Simulation summary

According to r2SCAN+rVV10, C13H13NO2S (space group P-1) has a distance to the convex hull of 177 meV atom⁻¹, an energy of cohesion of 4.97 eV/atom and a theoretical density of 1.43 g/cm3.

According to r2SCAN, Hf1 S8 V4 (space group P63/mmc) has a distance to the convex hull of 113 meV atom⁻¹, an energy of cohesion of 5.00 eV/atom, a theoretical density of 4.63 g/cm3 and a formation energy E_f calculated with spin–orbit coupling (SOC) of -1.254 eV/atom.

At the r2SCAN level, Au1 Gd4 Li1 O8 (space group Cmmm) shows a distance to the convex hull of 15 meV atom⁻¹, an energy of cohesion of 6.08 eV/atom, a theoretical density of 8.72 g/cm3 and a formation energy E_f calculated with spin–orbit coupling (SOC) of -2.954 eV/atom.

At the r2SCAN+rVV10 level, Cl6 K1 Mg1 Y1 (space group P-31c) shows a distance to the convex hull of 19 meV atom⁻¹, an energy of cohesion of 4.13 eV/atom and a theoretical density of 2.37 g/cm3.